Computed values

| Crystal | Symmetry | Method | Energy above the ground-state hull [meV atom⁻¹] | E_coh per atom [eV atom⁻¹] | Fermi-level density of states [per eV per atom] | γ_band [mJ/(mol K²)] | Mass density [g/cm³] |
|---|---|---|---|---|---|---|---|
| yttrium indium germanide Y2InGe2 | No. 127 | r2SCAN | 0.0 | 4.49 | 0.45 | 5.30 | 6.38 |
| lanthanum nickel gallium boride LaNi3GaB | No. 191 | r2SCAN | 11 | 4.98 | 0.62 | 8.76 | 8.02 |